First-principles data

formula & symmetry & functional & C11 [GPa] & C12 [GPa] & C13 [GPa] & C22 [GPa] & C23 [GPa] & C33 [GPa] \\
\hline
GaCo2Y6 & Immm, #71 & DFT-r2SCAN & 96.0 & 31.9 & 39.4 & 84.3 & 31.8 & 94.5 \\
Pd4ZrSc2Si4 & Immm, #71 & DFT-r2SCAN & 239 & 105 & 108 & 279 & 93.2 & 273 \\